Simulation summary

Fe₂O₅Te (space group P2₁/c), (1 0 0)-oriented surface / r2SCAN+U / surface ionisation energy 6.2 eV
PdS₀.₅Se₀.₅ (space group P4₂/m), random alloy / r²SCAN / mixing energy per atom (ΔE_mix) 11.0 meV per atom / interaction parameter Ω 0.088 eV per shared site / mass per unit volume 7.19 g cm⁻³ / volume in excess of the Vegard's law prediction 0.0 %
C₇H₇LiO₄ (space group P2₁/c) / HSE06 / theoretical single-layer band gap 4.39 eV
KO₆Te₂ (space group C2/m) / HSE06 / theoretical lowest direct bandgap 2.74 eV
InP₀.₉₃₇₅As₀.₀₆₂₅/In₀.₅₆₂₅Ga₀.₄₃₇₅As₀.₉₃₇₅P₀.₀₆₂₅ (substrate: InP(110)) / HSE06+SOC / conduction band step from the first layer to the second layer -0.277 eV / valence band step from the second layer to the first layer -0.381 eV / theoretical bandgap of the first layer 1.313 eV / theoretical bandgap of the second layer 0.655 eV
amorphous C89Si11 at 3.115 g/cm³ / r2SCAN+rVV10 (remark: a learned potential made the glass; this method failed its lab check; its conductivities tend to be low) / Allen-Feldman thermal conductivity at 100 K 0.419 W/mK / Allen-Feldman thermal conductivity at 150 K 0.770 W/mK / Allen-Feldman thermal conductivity at 200 K 1.11 W/mK / Allen-Feldman thermal conductivity at 250 K 1.42 W/mK / Allen-Feldman thermal conductivity at 400 K 2.05 W/mK / Allen-Feldman thermal conductivity at 500 K 2.30 W/mK
FeGaO₄ (space group I4₁md) / HSE12s / net spin moment 0.0 μB per atom
ordered BeTe₀.₇₅Se₀.₂₅ (space group Amm2) / GFN1-xTB (tight binding) (remark: without LO-TO splitting) / highest optical phonon frequency at Γ 706 1/cm
AlDy (space group Pm3̄m), (2 2 1)-oriented surface / r²SCAN / work function 3.4 eV
NpO₁₂Sc₆ (space group R3̄) / HSE06 / theoretical band-gap energy 4.0 eV
brookite TiO2 (space group Pbca), +1.5% biaxial strain in the (001) plane / GGA-PBEsol / electron band mass 1.58 m_e; vs lab value: unstrained TiO2 (anatase, I41/amd): electron mass = 1 m_e (single crystal)
NPdTiV₂ (space group P4/mmm) / r²SCAN / stiffness coefficient c11 383 GPa / stiffness coefficient c12 110 GPa / stiffness coefficient c13 105 GPa / stiffness coefficient c33 388 GPa / stiffness coefficient c44 97.3 GPa / stiffness coefficient c66 97.5 GPa
AlAsSe₃ (space group C2/m) / r2SCAN+rVV10 / energy separation ΔE to the next valence band 0.09 eV
C₃Hf₂Nb₂ (space group C2/m) / Eliashberg theory (on r2SCAN's linear response, with PBEsol's spin-orbit correction) / γ (r2SCAN, with SOC correction if any) 6.44 mJ/(mol K²) / anisotropic Migdal–Eliashberg critical temperature Tc (r²SCAN, SOC-corrected where applicable) 0.0 K / electron-phonon coupling parameter λel-ph 0.30 / Tc from the isotropic Eliashberg equations using r2SCAN with any SOC correction applied 0.0 K / product λ⟨ω²⟩ of EPC constant and mean square phonon frequency in r2SCAN, with any SOC correction 609 meV² / Allen-Dynes logarithmic average frequency ωln (r2SCAN, any SOC correction included) 29.9 meV
CoK₂O₇V₂ (space group P4̄2₁m), temperature: 300 / HSE06 / Γ_4ph/Γ_total of heat-carrying modes (300 K, BTE, HSE06) 25.0 % / HSE06 BTE mean free path Λ50 at 50% thermal conductivity accumulation at 300 K 8.2 nm
Al₂OP₂Rb₂ (space group C2/m) / r²SCAN / shortest Al–O distance 1.76 Å / shortest Al–P distance 2.41 Å / shortest Rb–O distance 3.17 Å
Au₃Ga₄SiSr₂ (space group P4̄m2), (0 0 1)-oriented surface, outermost layer Au, subsurface 2 Ga / r²SCAN / work function 4.7 eV
P4/mmm Ba2Nb5O9(001) on Fm-3m Au(110), fit 4 / r2SCAN+rVV10 / separation work 1.58 J m⁻² / shortest film–substrate distance 2.94 Å / Φ(film) − Φ(substrate) -3.23 eV
Hf₂InP (space group R3̄m) / r²SCAN / unscreened plasma energy of the conduction electrons 3.44 eV / lowest plasmon energy 15.08 eV / solar absorptivity of the opaque material 44 % / light transmittance τv of a 10 nm layer 21 % / hyperbolic spectral bandwidth Δ(ħω) 0.00 eV / mean imaginary part of the interband dielectric function from 800 to 2500 nm 34
SrFe3Cl12 (space group R3c), 57Fe Mössbauer spectrum / r2SCAN+rVV10 / isomer shift at Fe nuclei relative to bcc Fe 0.24 mm/s / nuclear quadrupole splitting of Fe -0.42 mm/s / Fe-site Vzz -2.45 ×10²¹ V/m² / Fe quadrupolar asymmetry parameter ηQ 0.44 / m_spin(Fe, atomic sphere) 3.65 Bohr magnetons
AgLa₂Y (space group P4mm) / r²SCAN / La 5d orbital occupancy per atom 2.3 / centre of gravity of the occupied La 5d states with respect to the Fermi energy -0.99 eV / La 4f orbital occupancy per atom 0.1 / centre of gravity of the occupied La 4f states with respect to the Fermi energy -0.68 eV / Y 4d orbital occupancy per atom 2.0 / centre of gravity of the occupied Y 4d states with respect to the Fermi energy -1.23 eV
Ag₃Cl₈MnNa₃ (space group R3̄m) / r2SCAN+U / site-averaged Mn spin moment (incl. induced contributions) 5 Bohr magnetons
AsITe (space group P2₁/m), sheet, 2-layer slab / rVV10 / energy of cleavage 0.4 J m⁻²
ZnMnTi2O6 (space group R-3) / r2SCAN+U / theoretical lowest direct bandgap 2.61 eV
B2PSb (space group I-42d) / PET-MAD-S 1.6 (machine-learned potential) / GH 119.2 GPa / Hill Young's modulus EH 277.8 GPa / c11 265.4 GPa / c12 72.30 GPa / c13 79.78 GPa / c33 249.4 GPa
scandium iodide (space group R3̄) / r2SCAN+rVV10 / Sc c-axis RMS displacement at 298 K 0.144 Å / rms thermal displacement of Sc atoms normal to the c axis at 298 K 0.126 Å / I c-axis RMS displacement at 298 K 0.148 Å / rms thermal displacement of I atoms normal to the c axis at 298 K 0.143 Å
Sr4Pt (space group Pm-3m) / r²SCAN / imaginary part of the interband dielectric function at 0.5 eV 26 / imaginary part of the interband dielectric function at 0.75 eV 32 / imaginary part of the interband dielectric function at 1 eV 29 / imaginary part of the interband dielectric function at 1.25 eV 24 / imaginary part of the interband dielectric function at 1.5 eV 17 / imaginary part of the interband dielectric function at 2 eV 6.1
orthorhombic lanthanum gallate (space group Pnma), (1 2 1)-oriented surface / r²SCAN / surface ionisation energy 6.4 eV
As₂BaNi (space group Fmm2) / r²SCAN / absolute value of eQV_zz/h at the nickel nucleus 2.16 MHz / Ni NQR frequency ν_NQR (highest line) 1.19 MHz
Mg₃SSe₂ (space group Immm) / r²SCAN / Se-site Vzz -1.29 ×10²¹ V/m² / Se quadrupolar asymmetry parameter ηQ 0.32 / S-site Vzz 1.05 ×10²¹ V/m² / S quadrupolar asymmetry parameter ηQ 0.28 / absolute value of eQV_zz/h at the sulfur nucleus 1.76 MHz / S NQR frequency ν_NQR (highest line) 0.890 MHz
In₁₄SnZn (space group P4/mmm) / r²SCAN / electronic density of states at the Fermi level N(EF) 0.43 per eV per atom
LaScSe2 (space group R-3m) / r²SCAN / plasma frequency 4.90 eV / root-mean-square Fermi velocity 6.42 ×10⁵ m/s / resistivity–mean free path product (ρλ) 14.1 ×10⁻¹⁶ Ω m² / minimum plasma energy ħω_p 4.75 eV / maximum Drude plasma frequency 5.18 eV / product of resistivity and electron mean free path along the most favourable axis 12.8 ×10⁻¹⁶ Ω m²